DFT results

Formula & Space group & System & Theory & Remark & Result \\
\hline
SnCaBa & #62 & - & r2SCAN + spin-orbit coupling & - & r2SCAN band gap with spin-orbit coupling 0.47 eV \\
beta-magnesium molybdate & - & valence-band holes & HSE06 + spin-orbit coupling & The holes are so heavy that they may hop rather than move in bands, which the calculation assumes & maximum power factor divided by relaxation time at room temperature 7.3 ×10¹⁰ W/(m K² s); maximum power factor divided by relaxation time at 600 K 11 ×10¹⁰ W/(m K² s); maximum power factor divided by relaxation time at 900 K 15 ×10¹⁰ W/(m K² s) \\